| compound | symmetry | system | theory | result | measured |
|---|---|---|---|---|---|
| Mg2Ni3Ge | P63/mmc | - | DFT (r2SCAN) | Im ε_inter at ħω = 0.5 eV 123; Im ε_inter at ħω = 0.75 eV 72; Im ε_inter at ħω = 1 eV 50; Im ε_inter at ħω = 1.25 eV 32; Im ε_inter at ħω = 1.5 eV 21; Im ε_inter at ħω = 2 eV 13 | - |
| yttrium(III) fluoride | Pm-3m | - | DFT (r2SCAN) | hull distance 111 meV atom⁻¹; crystal binding energy relative to isolated atoms 6.06 eV atom⁻¹; ρ_calc 2.94 g cm⁻³ | YF3 (Pnma): cohesive energy 6.14 eV per atom (heats of formation), density 5.069 g/cm³ |
| Ba3ThSe7 | Imm2 | - | DFT (r2SCAN) | lattice parameter a 5.856 angstrom; b lattice parameter 12.576 angstrom; lattice constant c 9.604 angstrom | - |
| AgBSe2 | I-42d | negative charge carriers (e⁻) | r2SCAN + SOC | thermoelectric power (TEP) at 300 K with doping of 1e+18 per cubic centimetre -388 uV/K; thermoelectric power (TEP) at 300 K with doping of 1e+19 per cubic centimetre -199 uV/K; thermoelectric power (TEP) at 300 K with doping of 1e+20 per cubic centimetre -65 uV/K; thermoelectric power (TEP) at 300 K with doping of 1e+21 per cubic centimetre -55 uV/K | - |